1. W₀.₇₄Pt₀.₀₈P₀.₁₈ metallic glass: DFT (r2SCAN) (remark: a learned potential made the glass) DC electrical resistivity at 300 K in the Kubo–Greenwood formalism 165 μΩ-cm